DFT results

orthorhombic Ti2TaSn (Cmcm, orthorhombic) | DFT (r2SCAN) | ρ 9.17 g cm⁻³ | E_compound − E_competing phases -7 meV/atom | energy of cohesion 5.41 eV atom⁻¹ | N(E_F) 0.86 per eV per atom
YbIr2 (Fd-3m), neutral Ir-on-Yb antisite, 24-atom cell, Ir-rich | MACE-MPA-0 (machine-learned potential) | formation enthalpy 2.04 eV
V4Si2N (Pbam) | DFT (r2SCAN) | shear modulus G 134 GPa | Young's modulus E 332 GPa | Poisson ratio (ν) 0.24 | ρ 5.42 g cm⁻³ | bulk modulus 209 GPa | universal elastic anisotropy index 0.22
Y4InN2S (P-6m2) | DFT (r2SCAN) | reflectance trough wavelength 570 nm | reflectivity at the bottom of the spectral dip 37 %
rhombohedral LaThB4C2 (R-3m, rhombohedral) | DFT (r2SCAN) | ρ 7.19 g cm⁻³ | E_compound − E_competing phases 11 meV/atom | N(E_F) 0.20 per eV per atom
tetragonal Ca2Ni4GaSn3 (P-4m2, tetragonal) | DFT (r2SCAN) | ρ 6.51 g cm⁻³
tetragonal Sr4SnTe5 (I4/mmm, tetragonal) | HSE06+SOC | intrinsic a-axis conductivity normalised by the relaxation time τ at 600 K 0.00043 ×10¹⁸ per Ω m s | intrinsic a-axis conductivity normalised by the relaxation time τ at 900 K 0.021 ×10¹⁸ per Ω m s
tetragonal ordered Ba0.75Sr0.25Br2 (I4/mmm, tetragonal) | r²SCAN+rVV10 | hull distance 30 meV/atom | energy of cohesion 4.20 eV atom⁻¹ | ρ 4.33 g cm⁻³
C14 NbMn2, double counting: fixed, bands: r2scan, kelvin: 600 | r²SCAN+DMFT at 600 K with a fixed double counting, paramagnetic | paramagnetic DMFT band gap 0.0 eV | DMFT long-time local moment along one axis in the paramagnetic state, maximum over sites 0.90 Bohr magnetons | max. local √⟨m_z²⟩ (DMFT) 2.22 Bohr magnetons
tetragonal HfPd5Sn (P4/mmm, tetragonal) | DFT (r2SCAN) | average interband ε₂ between 800 and 2500 nm 22
monoclinic BaUTe6 (P21/c, monoclinic) | r²SCAN+rVV10 | theoretical E_gap 0.30 eV
triclinic C13H22O5 (P-1, triclinic) | r²SCAN+rVV10 | hull distance 144 meV/atom | energy of cohesion 4.50 eV atom⁻¹ | ρ 1.39 g cm⁻³